Computed values

At the HSE06 + SOC level, electrons in CaZn3(CO3)4 (R32) shows a Seebeck coefficient at 900 K and a carrier concentration of 1e+18 cm⁻³ of -704 μV/K, a Seebeck coefficient at 900 K and a carrier concentration of 1e+19 cm⁻³ of -506 μV/K, a Seebeck coefficient at 900 K and a carrier concentration of 1e+20 cm⁻³ of -310 μV/K and a Seebeck coefficient at 900 K and a carrier concentration of 1e+21 cm⁻³ of -132 μV/K.

At the r2SCAN + SOC level, n-type carriers in YCuS2 (P2_12_12_1, no. 19) shows a Seebeck coefficient at 900 K and a carrier concentration of 1e+18 cm⁻³ of -622 μV/K, a Seebeck coefficient at 900 K and a carrier concentration of 1e+19 cm⁻³ of -427 μV/K, a Seebeck coefficient at 900 K and a carrier concentration of 1e+20 cm⁻³ of -245 μV/K and a Seebeck coefficient at 900 K and a carrier concentration of 1e+21 cm⁻³ of -123 μV/K.